{"formula": "BaCrNiO4", "sg": "Pmmn", "xc": "PBE+U", "volume of the conventional unit cell [Å³]": 386.1, "number of atoms in the cell": 28}
{"formula": "AuSbSn", "sg": "F-43m", "xc": "LAK", "unit cell volume [Å³]": 339.2, "number of atoms in the cell": 12}
{"formula": "Mo1 Nb8", "sg": "I4/mmm", "xc": "PET-OMat-S (machine-learned potential)", "cell volume (Z = 2) [Å³]": 323.5}
{"formula": "C5H12ClNO", "sg": "P2_1/c", "xc": "r2SCAN+rVV10", "unit cell volume [Å³]": 652.0, "number of formula units Z": 4}
{"formula": "Mo3 Ta1 W2", "sg": "P4/mmm", "xc": "TPSS", "unit cell volume (Z = 1) [Å³]": 96.52, "volume per atom [Å³]": 16.09}
{"formula": "Na2 Pb1 S2", "sg": "Pbcn", "xc": "r2SCAN+rVV10", "volume of the conventional unit cell [Å³]": 490.2, "number of formula units Z": 4, "volume per atom [Å³]": 24.51}
{"formula": "rock salt germanium(II) telluride", "xc": "PET-OMAD-S (machine-learned potential)", "cell volume [Å³]": 205.2, "number of atoms in the cell": 8}
{"formula": "CsRb2Cl3", "sg": "P-3m1", "xc": "DFT-PBEsol", "volume of the unit cell [Å³]": 186.0, "number of atoms in the cell": 6}
{"formula": "Rh4Pt4Sb", "sg": "I4/mmm", "xc": "DFT-r2SCAN", "unit-cell volume (18 atoms) [Å³]": 270.0}
{"formula": "Ag4 Ba2 Ge1 Sn3", "sg": "P-4m2", "xc": "DFT-r2SCAN", "unit cell volume [Å³]": 260.8, "number of formula units Z": 1}
{"formula": "Hf1 O6 Zr2", "sg": "P2_1/c", "xc": "DFT-r2SCAN", "cell volume [Å³]": 206.3, "number of atoms in the cell": 18, "volume per atom [Å³]": 11.46}
{"formula": "Cr1 I6 Na1 Rb2", "sg": "P-3m1", "xc": "DFT-PBEsol", "cell volume V [Å³]": 410.2, "number of formula units Z": 1, "volume per atom [Å³]": 41.02}
{"formula": "wurtzite gallium monoarsenide", "sg": "P6_3mc", "xc": "GFN1-xTB (tight binding)", "unit-cell volume (4 atoms) [Å³]": 96.27}
{"formula": "Ge1 Ni1 Sn1", "sg": "F-43m", "xc": "DFT-r2SCAN", "volume of the unit cell [Å³]": 212.6, "number of formula units Z": 4}
{"formula": "In1 Nb1 O6 Sr2", "sg": "Fm-3m", "xc": "PET-OMAD-S (machine-learned potential)", "unit-cell volume [Å³]": 542.7, "number of formula units Z": 4}
{"formula": "dirubidium tetrachlorocobaltate (Rb2CoCl4)", "sg": "Pnma", "xc": "r2SCAN+U+rVV10", "unit cell volume [Å³]": 821.0, "number of formula units Z": 4}
{"formula": "F4 K1 Na1 Ni1", "sg": "Fmm2", "xc": "DFT-PBE", "conventional cell volume [Å³]": 405.8, "number of formula units Z": 4}
{"formula": "F1 Mn1 O1", "sg": "P4_12_12", "xc": "DFT-PBEsol", "remark": "not the ground state", "volume of the conventional unit cell [Å³]": 126.9, "number of atoms in the cell": 12, "volume per atom [Å³]": 10.58}
{"formula": "Cs2Al2O(AsO4)2", "sg": "P-1", "xc": "DFT-r2SCAN", "unit-cell volume (15 atoms) [Å³]": 266.1, "volume per atom [Å³]": 17.74}
{"formula": "Cd3 I3 Sb1", "sg": "Pm", "xc": "DFT-r2SCAN", "unit cell volume (Z = 1) [Å³]": 291.2, "volume per atom [Å³]": 41.61}
{"formula": "Ge3 Mg2", "sg": "C2/m", "xc": "rSCAN", "unit cell volume (10 atoms) [Å³]": 191.8}
{"formula": "MgPt4Ni2Pd2", "sg": "Imm2", "xc": "EAM (force field)", "cell volume V (Z = 2) [Å³]": 260.4}
{"formula": "Ca1 Ir1 Mn1 O6", "sg": "P-31c", "xc": "DFT-r2SCAN", "cell volume [Å³]": 219.6, "number of atoms in the cell": 18}
{"formula": "Ba2 Hf1 S8 Sr2 Ti1", "sg": "Amm2", "xc": "DFT-r2SCAN", "unit cell volume [Å³]": 717.4, "number of formula units Z": 2}
{"formula": "Ir1 Si2 Ta1", "sg": "Pmn2_1", "xc": "PET-MAD-S 1.6 (machine-learned potential)", "volume of the conventional unit cell [Å³]": 114.3, "number of atoms in the cell": 8}
{"formula": "PbMn2I6", "sg": "C2/m", "xc": "r2SCAN+rVV10", "volume of the unit cell (Z = 2) [Å³]": 662.7}
{"formula": "Ca1 Cl6 Cu1 Y1", "sg": "C2", "xc": "r2SCAN+rVV10", "volume of the unit cell (18 atoms) [Å³]": 479.5}
{"formula": "Pd2 S1", "sg": "Pbam", "xc": "r2SCAN+rVV10", "conventional cell volume [Å³]": 196.4, "number of formula units Z": 4}
{"formula": "3R-calcium digermanide", "xc": "DFT (LDA)", "unit-cell volume (hexagonal axes, Z = 3) [Å³]": 202.9}
{"formula": "Pd5 Pt1 Si2 Sn1", "sg": "P2_12_12_1", "xc": "DFT-r2SCAN", "conventional cell volume (Z = 4) [Å³]": 555.5}
{"formula": "Ge1 Mn2 Si1 Y1", "sg": "I4mm", "xc": "AM05", "cell volume [Å³]": 156.0, "number of formula units Z": 2, "volume per atom [Å³]": 15.60}
{"formula": "Bi1 Cu4 In3", "sg": "Pmm2", "xc": "SG4", "volume of the unit cell [Å³]": 150.2, "number of atoms in the cell": 8}